{"compound": "Sc3TiNi4", "space_group": "#123", "method": "r²SCAN", "atomic volume [Å3/atom]": 15}
{"compound": "NiPdPt2", "space_group": "R-3m", "method": "r²SCAN", "reflectance at a wavelength of 450 nm [%]": 65, "reflectance at a wavelength of 550 nm [%]": 69, "reflectance at a wavelength of 633 nm [%]": 71, "reflectance at a wavelength of 650 nm [%]": 71}
{"compound": "Pd5AuIn6", "space_group": "#65", "method": "r²SCAN", "L* (CIELAB colour)": 80, "a* coordinate in CIELAB color space": 0.00, "b* coordinate in CIELAB colour space": 4, "chroma (C*ab)": 4}
{"compound": "Hf2Nb2CN2", "space_group": "#44", "system": "(010) face, 8.9 Å film", "method": "r²SCAN", "avg. NN distance rNN [Å]": 2.160, "extent of the slab's atomic coordinates along the surface normal [Å]": 7.094, "shortest interatomic distance [Å]": 2.078}
{"compound": "ThRu3B2", "space_group": "P6/mmm", "method": "r²SCAN", "unscreened free-electron (Drude) plasma energy [eV]": 4.44, "minimum unscreened plasma energy over polarizations [eV]": 3.80, "lowest volume plasmon energy Ep [eV]": 13.24, "fraction of incident sunlight absorbed by an opaque specimen [%]": 44, "visible light transmission (VLT) through a 10 nm film [%]": 22, "spectral extent of optical hyperbolicity [eV]": 0.00}
{"compound": "Ti4NbFe", "space_group": "#12", "method": "r²SCAN", "principal EFG component Vzz at the Nb site [×10²¹ V/m²]": 3.57, "EFG asymmetry parameter η at the Nb site": 0.71, "magnitude of the Nb quadrupole coupling constant [MHz]": 27.6, "highest ν_NQR(Nb) [MHz]": 4.41, "principal EFG component Vzz at the Fe site [×10²¹ V/m²]": 2.05, "EFG asymmetry parameter η at the Fe site": 0.10}
{"compound": "ScPd3Au2", "space_group": "#65", "method": "r²SCAN", "λ at the reflectance dip [nm]": 460, "dip reflectance [%]": 51}
{"compound": "Mg2GeO4", "space_group": "Fddd", "expt.": "Mg2GeO4 (olivine structure, Pnma): longitudinal speed of sound 7.31 km/s (polycrystal, bulk density 4.038 g/cm3), transverse speed of sound 4.16 km/s (polycrystal, bulk density 4.038 g/cm3)", "method": "r²SCAN", "K/G": 2.16, "longitudinal wave speed cL [km/s]": 7.04, "shear wave velocity [km/s]": 3.76, "vm [km/s]": 4.20, "Debye temperature θD [K]": 561, "κ_min [W/mK]": 1.6}
{"compound": "Tl2PrScTe4", "space_group": "#10", "method": "r²SCAN+rVV10", "first-neighbor distance r(Sc–Te) [Å]": 2.98, "first-neighbor distance r(Pr–Te) [Å]": 3.16, "first-neighbor distance r(Tl–Te) [Å]": 3.35}
{"compound": "TaMo6Cr", "space_group": "#8", "method": "MACE-MPA-0 (machine-learned potential)", "incompressibility [GPa]": 294}
{"compound": "Ba3MgLa3Se8", "space_group": "#166", "system": "neutral La vacancy, 30-atom cell", "method": "GGA-PBEsol", "D(E) averaged from about 0.4 eV below to about 0.4 eV above EF [states/eV per atom]": 0.104}
{"compound": "pyrochlore Tb2Hf2O7", "method": "HSE", "remark": "4f levels left out", "calculated direct gap Eg^dir [eV]": 4.81}
{"compound": "hexagonal WC(11-20) on C15 YNi2(111)", "method": "r²SCAN+rVV10", "work per unit area to separate the interface into two free surfaces [J m⁻²]": 3.98, "minimum distance across the interface d_min [Å]": 2.21, "work function of WC minus that of YNi2 [eV]": 1.63}
{"compound": "Sr2CN2ClBr", "space_group": "#8", "method": "r²SCAN", "formation energy [eV/atom]": -1.8}
{"compound": "Sc3AlCrN5", "space_group": "#160", "method": "r²SCAN", "theoretical density [g cm⁻³]": 4.63, "energy relative to competing phases [meV atom⁻¹]": 78, "atomisation energy per atom [eV/atom]": 6.05}
{"compound": "RbNaTe5", "space_group": "#8", "method": "r²SCAN+rVV10 shifted to the HSE06 gap", "calculated absorption onset energy minus bandgap [eV]": 0.52, "lowest photon energy with direct absorption coefficient α_dir ≥ 10 μm⁻¹ [eV]": 1.33, "direct absorption coefficient at 589 nm [per μm]": 47, "ideal solar cell efficiency η (thickness L = 0.5 μm, direct absorption) [%]": 9.6}
{"compound": "Ta4AuC3", "space_group": "#194", "method": "r²SCAN", "interband ε2 at 0.5 eV": 59, "interband ε2 at 0.75 eV": 45, "interband ε2 at 1 eV": 33, "interband ε2 at 1.25 eV": 39, "interband ε2 at 1.5 eV": 35, "interband ε2 at 2 eV": 22}
{"compound": "TiTaNbAl", "space_group": "#216", "system": "on the lattice of TiTaMoAl", "method": "SOGGA", "remark": "without LO-TO splitting", "highest phonon wavenumber at q = 0 (without LO–TO splitting) [cm⁻¹]": 337}
{"compound": "Zr3Fe8Co", "space_group": "R3m", "method": "r²SCAN", "PDOS(EF) of zirconium 4d orbitals per eV per atom of Zr": 0.64, "PDOS(EF) of iron 3d orbitals per eV per atom of Fe": 0.58, "PDOS(EF) of cobalt 3d orbitals per eV per atom of Co": 1.40}
{"compound": "δ-GeS2", "system": "Ge interstitial", "method": "r²SCAN+rVV10 with HSE06 band edges", "remark": "further charges may be stable", "photoluminescence linewidth at room temperature for recombination of a valence-band hole with the defect in charge state +1 [eV]": 0.54}
{"compound": "non-crystalline silicon boron phosphorus oxide (B/(Si+B+P) = 0.34, P/(Si+B+P) = 0.29)", "method": "r²SCAN+rVV10", "remark": "a learned potential made the glass", "minimum thermal conductivity κ_min at room temperature from the Cahill model [W/mK]": 0.98, "high-temperature k_min from the Cahill model [W/mK]": 1.1, "vL [km/s]": 5.00, "S-wave velocity [km/s]": 3.02}
{"compound": "Li2Pt(IO3)6", "space_group": "P3", "method": "r²SCAN", "ΔE_hull [meV atom⁻¹]": 0.0, "atomisation energy per atom [eV/atom]": 3.07, "theoretical density [g cm⁻³]": 5.29, "formation energy with SOC [eV/atom]": -0.556}
{"compound": "Ti4AlC2As", "space_group": "#187", "method": "r²SCAN", "atomic volume [Å3/atom]": 14}
{"compound": "Cu2SiSe3", "space_group": "#9", "method": "r²SCAN", "isotropic average of the static dielectric tensor": 12.3, "mean polar phonon frequency [meV]": 33, "average phonon energy [meV]": 22}
{"compound": "Rb2Pt(CN)4", "space_group": "#74", "system": "N-site O, site 8i at 0.22 0.25 0.97", "method": "r²SCAN with HSE06 band edges", "ZPL (h⁺ capture at q = 0) [eV]": 2.46, "lattice reorganization energy λ (h⁺ capture, initial q = 0) [eV]": 0.47, "mean phonon energy of the q → q + 1 hole-capture transition with q = 0 [meV]": 126, "classical hole capture barrier (q = 0) [eV]": 2.09, "luminescence band maximum for radiative capture of a hole by the defect with charge 0 [eV]": 1.99}
{"compound": "Cu2ScAlO4", "space_group": "#164", "system": "at 600 K", "method": "r²SCAN", "a-axis lattice thermal conductivity of a single 100 nm grain [W/mK]": 5.6, "lattice contribution to the thermal conductivity along b within one grain of size 100 nm [W/mK]": 5.6, "single-grain lattice thermal conductivity κl (c axis, 100 nm grain) [W/mK]": 7.0}
{"compound": "Sn2MoO6", "space_group": "#150", "method": "r²SCAN+U", "ΔE_hull [meV atom⁻¹]": 88, "theoretical density [g cm⁻³]": 6.72, "formation energy with SOC [eV/atom]": -1.902}
{"compound": "KCeCu2P2", "space_group": "#164", "method": "r²SCAN", "average Bader volume of K [Å3]": 21.2, "average Bader volume of Ce [Å3]": 19.4, "average Bader volume of Cu [Å3]": 16.8, "average Bader volume of P [Å3]": 26.0}
{"compound": "CoRh3As4", "space_group": "Pm", "method": "r²SCAN", "elastic stiffness C44 [GPa]": 69.6, "elastic stiffness C55 [GPa]": 84.7, "elastic stiffness C66 [GPa]": 74.8, "elastic stiffness C15 [GPa]": -1.4, "elastic stiffness C25 [GPa]": -4.3, "elastic stiffness C35 [GPa]": 2.2}
{"compound": "ferroelectric LiNbO3", "space_group": "#161", "system": "H interstitial, in the growth that favours it most", "method": "r²SCAN with HSE06 band edges", "formation energy in the +1 charge state with the Fermi level at the valence band maximum [eV]": -2.62, "formation energy in the 0 charge state with the Fermi level at the valence band maximum [eV]": 1.70, "formation energy in the -1 charge state with the Fermi level at the valence band maximum [eV]": 6.31}
{"compound": "BaCrSeO6", "space_group": "#5", "method": "r²SCAN and HSE06", "remark": "signs depend on the cell's orientation", "e34 component of the piezoelectric stress tensor [C/m²]": 0.06, "e36 component of the piezoelectric stress tensor [C/m²]": 0.05}
{"compound": "Ni2SiO4 spinel", "expt.": "C44 106 GPa (spinel, single crystal, 298 K)", "method": "AM05", "second-order elastic constant C33 [GPa]": 347, "second-order elastic constant C44 [GPa]": 83.0, "second-order elastic constant C66 [GPa]": 83.0}